Computed values

Compound & Space group & Functional & Result \\
\hline
Zr6NS5O21F15 & #1 & DFT-r2SCAN & M_tot 0.00 μB per formula unit \\
FeRh2Co & #119 & BLYP & net moment 4.23 μB/formula unit \\